Calculated properties

## Sc4HfP5 (space group Immm)
r2SCAN meta-GGA results
bulk modulus: 112 GPa

## Sc2Mg2Pd3 (space group R-3m)
r2SCAN meta-GGA results
electronic density of states at the Fermi level N(EF): 0.57 per eV per atom

## MgNi2P (space group Cmcm)
r2SCAN meta-GGA results
C_abs/V of a small sphere in water (400–700 nm): 20 μm²/μm³
C_abs/V of a small sphere in water (700–1350 nm): 6.9 μm²/μm³

## tetragonal CuRu₄Nb₃ (space group I4/mmm, no. 139), -3.6% equibiaxial strain in (001)
SevenNet-l3i5 (machine-learned potential) results
min. optical phonon freq. at Γ (imag. as negative): 56.08 cm^-1

## chalcopyrite CdSnAs2 (space group I-42d), on the r2SCAN+rVV10 structure
LAK results
calculated minimum direct band gap: 0.35 eV
experiment: band gap = 0.26 eV (chalcopyrite, 0 K)

## triclinic C₂₀H₂₀N₄ (space group P-1, no. 2)
HSE06 hybrid DFT results
calculated band-gap energy: 3.86 eV

## monoclinic CoCeNa₂F₈ (space group P2/m, no. 10)
r2SCAN+U results
antiferromagnetic ordering temperature: 4.7 K
TMF: 23 K
Weiss constant θ: -22 K
magnon bandwidth: 4.0 meV
largest spin-wave velocity: 2.2 km/s
slowest spin-wave velocity vsw: 0.20 km/s

## Pb2PdBr6 (space group P21/c), (111) surface, ending in Br over Br and Br, from the bulk band edges
r2SCAN+rVV10 results
valence band maximum below the vacuum level: 6.60 eV

## NiAg7 (space group Fm-3m)
HISS results
calculated band-gap energy: 0.00 eV

## rhombohedral CuAlO₂(01-12)/tetragonal AlInP₂(100) [zincblende (110)] heterojunction
r2SCAN+rVV10 with HSE06 band edges results
VBO (CuAlO₂ relative to AlInP₂): -0.539 eV
CBO (CuAlO₂ relative to AlInP₂): 0.771 eV

## NbB/c-BN(001)
r2SCAN with HSE06 band edges results
remark: this method failed its lab check
electron barrier height: 2.66 eV
hole barrier height: 3.12 eV

## orthorhombic HfMgN₂ (space group Pnma, no. 62)
r2SCAN meta-GGA results
shear modulus of elasticity: 81.7 GPa
tensile modulus: 211 GPa
Poisson's ratio: 0.29
theoretical density: 7.38 g/cm³
B: 164 GPa
universal anisotropic index: 2.2